Simulation summary

compound & space group & method & lightness (L*) & a* & b* value & CIELAB chroma \\
\hline
Sr-Al-Sn compound Sr$_5$Al$_2$Sn$_5$ & C2/m, #12 & r2SCAN meta-GGA & 76 & 0.00 & 2 & 2 \\
ScZrNiPt & F-43m & r2SCAN meta-GGA & 70 & 5 & 6 & 8 \\
rock-salt MnN & Fm-3m & r2SCAN meta-GGA & 78 & 7 & 14 & 16 \\
La-Mg-Sn compound La$_3$Mg$_2$Sn$_4$ & C2/m, #12 & r2SCAN meta-GGA & 76 & 0.00 & -2 & 2 \\